Crystal	Symmetry	Theory	Real part of the dielectric constant at a wavelength of 633 nm	Absorptive part ε_2 of the complex permittivity for 633 nm light
intermetallic CaPdAgIn	No. 216	r²SCAN	-14	5.2
Ba2Au4Zn3In	P-4m2	r²SCAN	-9.4	18
Ca₂Zn₂Ge (calcium zinc germanide)	No. 12	r²SCAN	1.8	16
Ba2SrAu6	P6/mmm	r²SCAN	-0.25	14
La₂Cu₃Si₅ (lanthanum copper silicide)	No. 72	r²SCAN	-0.54	24
Ti2VCo	Fm-3m	r²SCAN	14	26
intermetallic ZrIrZn	No. 63	r²SCAN	4.1	15
Hf2AgGa3	Cm	r²SCAN	5.1	20
intermetallic Sc₅TiRh₆	No. 65	r²SCAN	-3.6	12
YScS (yttrium scandium sulfide)	No. 59	r²SCAN	-4.1	11
ScCo₂B₂C	No. 139	r²SCAN	-1.2	28
Y₅TeSe₅	No. 12	r2SCAN+rVV10	0.72	1.6